Calculated properties

Calculations on trigonal strontium iron tin oxide Sr₃FeSn₂O₉ in P-3m1 with r²SCAN+U yield a Sr 4d partial density of states at the Fermi level per eV per Sr atom of 0.001, a Fe 3d partial density of states at the Fermi level per eV per Fe atom of 0.20, a Sn 5s partial density of states at the Fermi level per eV per Sn atom of 0.004, a Sn 5p partial density of states at the Fermi level per eV per Sn atom of 0.010 and an O 2p partial density of states at the Fermi level per eV per O atom of 0.081.